Calculated properties

ZrTi2Pd in P4/mmm, #123 was studied in DFT-r2SCAN, where its ρλ along the worst axis equals 16.8 ×10⁻¹⁶ Ω m².

Within DFT-r2SCAN, Sr2AgZn6Al in C2/m, #12 is found to have a ρλ along the worst axis of 35.9 ×10⁻¹⁶ Ω m².